DFT results

According to r²SCAN+rVV10, Y2PdSb2 in P63mc, No. 186 has a distance to the convex hull of 42 meV/atom, a cohesive energy per atom of 5.01 eV per atom, a density of states at the Fermi energy of 0.09 per eV per atom, an unrenormalised electronic heat capacity coefficient of 1.00 mJ/(mol K²), a density ρ of 6.95 g/cm³ and a spin-orbit-corrected formation energy per atom of -1.262 eV per atom.

At the r²SCAN level, SrHg2In2 in I4/mmm, No. 139 shows a distance to the convex hull of 0.0 meV/atom, a cohesive energy per atom of 1.93 eV per atom, a density of states at the Fermi energy of 0.38 per eV per atom, an unrenormalised electronic heat capacity coefficient of 4.50 mJ/(mol K²), a density ρ of 8.75 g/cm³ and a spin-orbit-corrected formation energy per atom of -0.473 eV per atom.

According to r²SCAN, Pt3In2 in which Pd and Zn respectively replace 2 of 12 Pt and 2 of 8 In atoms has a (V_compound − V_elements)/V_elements of -1.28 %, a formation energy (E_form) of -0.536 eV/atom and a formation energy relative to competing phases of 0.048 eV/atom.

At the r²SCAN+rVV10 level, Ca2IrZn in R3m, No. 160 shows a distance to the convex hull of 72 meV/atom, a cohesive energy per atom of 3.75 eV per atom, a density of states at the Fermi energy of 0.65 per eV per atom, an unrenormalised electronic heat capacity coefficient of 6.08 mJ/(mol K²), a density ρ of 5.10 g/cm³ and a spin-orbit-corrected formation energy per atom of -0.302 eV per atom.

According to r²SCAN, CoNi3Rh2 in C2/m has a distance to the convex hull of 48 meV/atom, a cohesive energy per atom of 4.89 eV per atom, a density of states at the Fermi energy of 1.01 per eV per atom, an unrenormalised electronic heat capacity coefficient of 14.34 mJ/(mol K²) and a density ρ of 10.22 g/cm³.

At the r²SCAN level, ScCo2RuC in P4/mmm shows a distance to the convex hull of 55 meV/atom, a cohesive energy per atom of 5.72 eV per atom, a density of states at the Fermi energy of 0.35 per eV per atom, an unrenormalised electronic heat capacity coefficient of 4.15 mJ/(mol K²) and a density ρ of 7.72 g/cm³.

According to r²SCAN+U, CsNiPdF5 in Imma has a phonon entropy S_ph(50 K) of 34.4 J/(mol K), a phonon entropy S_ph(100 K) of 85.6 J/(mol K), a phonon entropy S_ph(200 K) of 172.0 J/(mol K), a phonon entropy S_ph(298 K) of 236.0 J/(mol K), a phonon entropy S_ph(600 K) of 364.8 J/(mol K) and a phonon entropy S_ph(1000 K) of 464.0 J/(mol K).

As measured, MnAl6 (Cmcm) has a density of 3.27 g/cm³ (single crystal, contains slight Zn, Zn0.03Mn0.96Al6). At the r²SCAN level, MnAl6 in Cmcm, No. 63 shows a distance to the convex hull of 16 meV/atom, a cohesive energy per atom of 3.66 eV per atom, a density of states at the Fermi energy of 0.30 per eV per atom, an unrenormalised electronic heat capacity coefficient of 4.90 mJ/(mol K²) and a density ρ of 3.39 g/cm³.